Simulation summary

According to DFT-r2SCAN, GaP3O9 (gallium metaphosphate) (space group P21/c) has an averaged Ga self-IFC of 295 N/m, an averaged P self-IFC of 1056 N/m and an averaged O self-IFC of 411 N/m.
At the r²SCAN+U level, FeIn(BO3)2 (space group R-3) (at 600 K) shows a frequency at which the normalised accumulated lattice thermal conductivity reaches 50% of 86 cm⁻¹ and a frequency at which the normalised accumulated lattice thermal conductivity reaches 90% of 242 cm⁻¹.
According to r²SCAN with HSE06's shift, Si0.351C0.649:H glass (6 at.% H, ρ = 2.788 g/cm³) (remark: a learned potential made the glass; this method failed a lab check: refractive index) has a n (λ = 633 nm) of 2.824.
According to r²SCAN+U shifted to the HSE06 gap, Fe3(AsO4)2(O2)4 (space group P1) has a refractive index (589 nm, 44° from c) of 1.81, a n (λ = 589 nm, E at 30° to a) of 1.86 and a refractive index (589 nm, 46° from c) of 1.89.
At the DFT-r2SCAN level, a free-standing 2D crystal of Ti2PSe2 (two layers, parallel, Se over P) shows an electronic DOS in a window of about ±0.2 eV centered on the Fermi energy of 0.389 states/eV per atom.
At the r²SCAN+rVV10 level, a (311) slab of TlSe (thallium monoselenide) (space group Fm-3m) shows a surface energy of 0.43 J/m².
At the DFT-r2SCAN level, TiCo4Pt (space group F-43m) shows a Ti 3d contribution to N(EF) in states per eV per Ti atom of 1.05, a Co 3d contribution to N(EF) in states per eV per Co atom of 1.10 and a Pt 5d contribution to N(EF) in states per eV per Pt atom of 0.57.
According to DFT (LDA), MnCu2Ga (space group Fm-3m) (started as I4/mmm) has an electronic DOS in a window of about ±0.2 eV centered on the Fermi energy of 0.351 states/eV per atom, a mean Fermi velocity ⟨vF⟩ of 7.063 10⁵ m/s, a spin polarization near the Fermi level of -1.42 %, a largest atomic spin magnetic moment of 3.132 μB and a ΔE (vs. Fm-3m phase) of -0.67 meV per atom.